Simulation summary

Calculations on 3R-ZrCl2 in R3m with rVV10 yield a cell volume V (hexagonal axes, 9 atoms) of 196.7 Å³.